amorphous Ga9Se91 | r2SCAN+rVV10 (remark: a learned potential made the glass) | vibrational entropy at 300 K: 5.27 k_B per atom | zero-point energy: 24.7 meV/atom
orthorhombic Rh2InSi in Cmcm | r2SCAN | energy above hull: 41 meV/atom | cohesive energy: 5.15 eV/atom | states at Fermi level: 0.30 per eV per atom | unenhanced Sommerfeld coefficient: 2.80 mJ/(mol K²) | density: 9.62 g/cm³